Computed values

Q: What does r2SCAN meta-GGA give for Sr3Ga2O6 (space group I4/mmm, tetragonal)?
A: The unit cell volume is 301.2 Å³, the number of atoms in the cell is 22 and the volume per atom is 13.69 Å³.

Q: What does r2SCAN meta-GGA give for Ag3Zn (space group Pm-3m, cubic)?
A: The unit cell volume (Z = 1) is 66.08 Å³ and the volume per atom is 16.52 Å³.

Task: estimate the MS-PBEl result for ZrTiNi2Au2Al2 (space group P3m1, trigonal).
Answer: unit cell volume 126.3 Å³ and number of atoms in the cell 8

Q: What does SevenNet-0 (machine-learned potential) give for orthorhombic PtGe?
A: The volume of the conventional unit cell is 134.9 Å³ and the number of atoms in the cell is 8.

Task: estimate the DFT (PBEsol) result for Cr2Ta2C3 (space group C2/m, monoclinic).
Answer: unit cell volume 149.1 Å³ and number of atoms in the cell 14

Task: estimate the B3LYP result for Cu2GaAlSe2S2 (space group C2, monoclinic).
Answer: unit cell volume 340.8 Å³, number of formula units Z 2 and volume per atom 21.30 Å³

Q: What does r2SCAN meta-GGA give for CoAl6 (space group Fmmm, orthorhombic)?
A: The unit cell volume (28 atoms) is 408.3 Å³ and the volume per atom is 14.58 Å³.

Task: estimate the SevenNet-l3i5 (machine-learned potential) result for TiMoN2 (space group P-6m2, hexagonal).
Answer: conventional cell volume (Z = 1) 40.28 Å³

Task: estimate the DFT (PBEsol) result for Cs4Pb4I3Cl9 (space group Pm, monoclinic).
Answer: unit cell volume 716.0 Å³ and number of atoms in the cell 20

Task: estimate the HSE06 hybrid DFT result for Sb (space group P4/mmm).
Answer: unit cell volume (1 atom) 28.84 Å³

Task: estimate the r2SCAN meta-GGA result for Y2ZrC3 (space group P-3m1, trigonal).
Answer: conventional cell volume 91.13 Å³ and number of formula units Z 1

Q: What does DFT-LDA give for Bi2Sb2SeSTe4 (space group P2/m, monoclinic)?
A: The cell volume is 298.6 Å³ and the number of formula units Z is 1.

Q: What does r2SCAN+rVV10 give for Na4Cu3Cr6Se12 (space group P1)?
A: The cell volume V (25 atoms) is 485.8 Å³ and the volume per atom is 19.43 Å³.

Task: estimate the r2SCAN meta-GGA result for K2AgPO4 (space group I-42m, tetragonal).
Answer: unit cell volume (Z = 2) 265.8 Å³

Task: estimate the r2SCAN+rVV10 result for Cs2Y6N2Te7 (space group C2/m).
Answer: unit-cell volume 1103 Å³ and number of atoms in the cell 34

Task: estimate the r2SCAN+rVV10 result for Ta2NiS6 (space group C2/m).
Answer: unit-cell volume (18 atoms) 342.5 Å³